AlGa2Zr2 (#43) was studied in r2SCAN, where its elastic modulus c11 equals 245 GPa, its elastic modulus c12 equals 71.1 GPa, its elastic modulus c13 equals 53.0 GPa, its elastic modulus c22 equals 207 GPa, its elastic modulus c23 equals 82.0 GPa and its elastic modulus c33 equals 238 GPa.
Na4Cu(P3O9)2·4H2O (P-1) was studied in r2SCAN, where its elastic modulus c11 equals 67.5 GPa, its elastic modulus c12 equals 19.1 GPa, its elastic modulus c13 equals 23.6 GPa, its elastic modulus c22 equals 61.8 GPa, its elastic modulus c23 equals 22.2 GPa and its elastic modulus c33 equals 76.4 GPa.
Rh4ScTi3 (#123) was studied in r2SCAN, where its elastic modulus c11 equals 243 GPa, its elastic modulus c12 equals 146 GPa, its elastic modulus c13 equals 163 GPa, its elastic modulus c33 equals 222 GPa, its elastic modulus c44 equals 54.8 GPa and its elastic modulus c66 equals 66.0 GPa.
Within r2SCAN, Fe4HfP12 (#204) is found to have an elastic modulus c11 of 367 GPa, an elastic modulus c12 of 74.2 GPa and an elastic modulus c44 of 126 GPa.
Within r²SCAN+rVV10, Cu2U3O8(CO3)2(OH)2·4H2O (#2) is found to have an elastic modulus c11 of 129 GPa, an elastic modulus c12 of 30.4 GPa, an elastic modulus c13 of 30.1 GPa, an elastic modulus c22 of 64.5 GPa, an elastic modulus c23 of 42.7 GPa and an elastic modulus c33 of 71.7 GPa.
C16H18Cu3N2O18P4 (#2) was studied in r²SCAN+rVV10, where its elastic modulus c11 equals 26.6 GPa, its elastic modulus c12 equals 27.7 GPa, its elastic modulus c13 equals 28.2 GPa, its elastic modulus c22 equals 72.9 GPa, its elastic modulus c23 equals 27.6 GPa and its elastic modulus c33 equals 61.8 GPa.
Within r2SCAN, Cu4Mg (#87) is found to have an elastic modulus c16 of -30.4 GPa.
Within r2SCAN, ScAu2Zn2 (P21/m) (remark: elastically unstable) is found to have an elastic modulus c11 of 182 GPa, an elastic modulus c12 of 87.0 GPa, an elastic modulus c13 of 103 GPa, an elastic modulus c22 of 135 GPa, an elastic modulus c23 of 88.3 GPa and an elastic modulus c33 of 158 GPa.
Within r2SCAN, Tb(SO4)F·H2O (#14) is found to have an elastic modulus c46 of -9.8 GPa.
Within r²SCAN+U, AuNiO4Rb2 (#8) is found to have an elastic modulus c46 of 0.0 GPa.
Within r2SCAN, Ag12Sr2Zn5 (#166) is found to have an elastic modulus c11 of 103 GPa, an elastic modulus c12 of 69.2 GPa, an elastic modulus c13 of 58.8 GPa, an elastic modulus c33 of 129 GPa, an elastic modulus c44 of 24.3 GPa and an elastic modulus c14 of -1.2 GPa.
AlAs2Ni5 (#71) was studied in r2SCAN, where its elastic modulus c44 equals 71.8 GPa, its elastic modulus c55 equals 52.6 GPa and its elastic modulus c66 equals 84.4 GPa.
Within r2SCAN, Al3Co (#62) is found to have an elastic modulus c11 of 245 GPa, an elastic modulus c12 of 52.9 GPa, an elastic modulus c13 of 124 GPa, an elastic modulus c22 of 260 GPa, an elastic modulus c23 of 99.3 GPa and an elastic modulus c33 of 129 GPa.
Within r2SCAN, Cu2Ti5S10 (P-1) is found to have an elastic modulus c11 of 168 GPa, an elastic modulus c12 of 36.7 GPa, an elastic modulus c13 of 39.7 GPa, an elastic modulus c22 of 106 GPa, an elastic modulus c23 of 60.7 GPa and an elastic modulus c33 of 128 GPa.
Within r²SCAN+U, CoO7P2Sr (#14) is found to have an elastic modulus c11 of 129 GPa, an elastic modulus c12 of 55.5 GPa, an elastic modulus c13 of 44.5 GPa, an elastic modulus c22 of 142 GPa, an elastic modulus c23 of 42.2 GPa and an elastic modulus c33 of 103 GPa.
Fe2GeO4 (iron orthogermanate) (#88) was studied in r²SCAN+U, where its elastic modulus c11 equals 284 GPa, its elastic modulus c12 equals 130 GPa, its elastic modulus c13 equals 148 GPa, its elastic modulus c33 equals 258 GPa, its elastic modulus c44 equals 64.5 GPa and its elastic modulus c66 equals 62.1 GPa.
Hf3Mn2S8 (#12) was studied in r2SCAN, where its elastic modulus c44 equals 37.0 GPa, its elastic modulus c55 equals 29.0 GPa, its elastic modulus c66 equals 15.4 GPa, its elastic modulus c15 equals 19.8 GPa, its elastic modulus c25 equals 1.6 GPa and its elastic modulus c35 equals 10.3 GPa.
C12H24N2O6S2V (#1) was studied in r²SCAN+rVV10, where its elastic modulus c44 equals 5.3 GPa, its elastic modulus c55 equals 3.6 GPa, its elastic modulus c66 equals 7.0 GPa, its elastic modulus c14 equals 0.5 GPa, its elastic modulus c15 equals 3.1 GPa and its elastic modulus c16 equals 0.9 GPa.
Within r2SCAN, CaHfLa2O6 (#14) is found to have an elastic modulus c44 of 77.6 GPa, an elastic modulus c55 of 67.9 GPa, an elastic modulus c66 of 68.7 GPa, an elastic modulus c15 of -1.3 GPa, an elastic modulus c25 of -11.2 GPa and an elastic modulus c35 of 12.1 GPa.
Mg2MoO7Se (#4) was studied in r2SCAN, where its elastic modulus c46 equals 5.6 GPa.
AsGaO6Zn2 (#15) was studied in r2SCAN, where its elastic modulus c44 equals 104 GPa, its elastic modulus c55 equals 54.2 GPa, its elastic modulus c66 equals 31.1 GPa, its elastic modulus c15 equals 7.6 GPa, its elastic modulus c25 equals 25.2 GPa and its elastic modulus c35 equals -28.0 GPa.
Li4P2O7 (P-1) was studied in r2SCAN, where its elastic modulus c24 equals -5.8 GPa, its elastic modulus c25 equals -0.9 GPa, its elastic modulus c26 equals -3.7 GPa, its elastic modulus c34 equals -12.6 GPa, its elastic modulus c35 equals -2.5 GPa and its elastic modulus c36 equals 4.8 GPa.
Within r2SCAN, F5OSn2 (#12) is found to have an elastic modulus c44 of 23.9 GPa, an elastic modulus c55 of 28.2 GPa, an elastic modulus c66 of 9.9 GPa, an elastic modulus c15 of 25.4 GPa, an elastic modulus c25 of -4.7 GPa and an elastic modulus c35 of -3.2 GPa.
Within r²SCAN+rVV10, Ba2Bi4In2Y (#12) is found to have an elastic modulus c44 of 25.1 GPa, an elastic modulus c55 of 15.2 GPa, an elastic modulus c66 of 18.5 GPa, an elastic modulus c15 of 5.0 GPa, an elastic modulus c25 of -0.7 GPa and an elastic modulus c35 of 3.3 GPa.
SrAu3Al2 (Pnma) was studied in r2SCAN, where its elastic modulus c44 equals 31.3 GPa, its elastic modulus c55 equals 23.4 GPa and its elastic modulus c66 equals 35.4 GPa.
Within r2SCAN, Ca2O5RhSr (#71) is found to have an elastic modulus c44 of 75.4 GPa, an elastic modulus c55 of 70.2 GPa and an elastic modulus c66 of 22.4 GPa.
stillwellite-type AsBBaO5 was studied in r2SCAN, where its elastic modulus c11 equals 136 GPa, its elastic modulus c12 equals 56.7 GPa, its elastic modulus c13 equals 38.6 GPa, its elastic modulus c33 equals 229 GPa, its elastic modulus c44 equals 35.7 GPa and its elastic modulus c14 equals -0.7 GPa.
CdMgTe2 (#6) was studied in r²SCAN+rVV10 and r²SCAN, where its elastic modulus c44 equals 9.0 GPa, its elastic modulus c55 equals 7.4 GPa, its elastic modulus c66 equals 10.5 GPa, its elastic modulus c15 equals 3.2 GPa, its elastic modulus c25 equals -3.6 GPa and its elastic modulus c35 equals -0.2 GPa.
Within r2SCAN, In3Pt2Y3 (#189) is found to have an elastic modulus c11 of 136 GPa, an elastic modulus c12 of 70.8 GPa, an elastic modulus c13 of 68.0 GPa, an elastic modulus c33 of 112 GPa and an elastic modulus c44 of 53.6 GPa.
Hf4AlN2 (Cmcm) was studied in r2SCAN, where its elastic modulus c11 equals 305 GPa, its elastic modulus c12 equals 126 GPa, its elastic modulus c13 equals 120 GPa, its elastic modulus c22 equals 283 GPa, its elastic modulus c23 equals 140 GPa and its elastic modulus c33 equals 303 GPa.
AlGa2Ge2PdSc3 (#38) was studied in r2SCAN, where its elastic modulus c44 equals 45.8 GPa, its elastic modulus c55 equals 84.2 GPa and its elastic modulus c66 equals 77.7 GPa.
Within r2SCAN, MnPdCu2 (P4/mmm) is found to have an elastic modulus c11 of 209 GPa, an elastic modulus c12 of 124 GPa, an elastic modulus c13 of 124 GPa, an elastic modulus c33 of 193 GPa, an elastic modulus c44 of 96.7 GPa and an elastic modulus c66 of 80.9 GPa.